r2SCAN+U predicts that Cu3WO5 in Pc has a volume of the unit cell (Z = 4) of 422.6 Å³.
HISS+SOC gives Ga3AlAsSb2P in Pm a volume of the unit cell (8 atoms) of 196.8 Å³ and a volume per atom of 24.60 Å³.